Calculations on bismuth oxytelluride [I4/mmm] with WC yield a conventional cell volume of 198.6 Å³ and a number of atoms in the cell of 10.
Calculations on Au₆SnGe [Pmm2] with DFT (PBEsol) yield a volume of the unit cell of 143.0 Å³ and a number of atoms in the cell of 8.
Calculations on indium selenoiodide [P6₃mc] with r2SCAN+rVV10 yield a conventional cell volume of 204.7 Å³ and a number of atoms in the cell of 6.
Calculations on barium hexafluorohafnate [Cmme] with r2SCAN+rVV10 yield a unit cell volume (32 atoms) of 464.6 Å³ and a volume per atom of 14.52 Å³.
With r2SCAN meta-GGA, we obtain for CaSc2O4 [C2/m] a cell volume of 337.4 Å³ and a number of formula units Z of 4.
Calculations on niobium diphosphide [C2/m] with DFT (PBEsol) yield a cell volume of 187.2 Å³ and a number of formula units Z of 4.
With SevenNet-l3i5 (machine-learned potential), we obtain for Ga5Al2As4Sb3 [R3m] a cell volume V (hexagonal axes, 42 atoms) of 1101 Å³.
Calculations on RbAlSiTe₄ [I222] with r2SCAN meta-GGA yield a unit cell volume (Z = 2) of 547.0 Å³.